formula  space group  method  result
KMgAs  P4/nmm  PW91  cell volume 165.3 Å³; number of formula units Z 2
Ba2Bi2O5  P21/c  PBE  unit cell volume (Z = 2) 355.2 Å³; volume per atom 19.73 Å³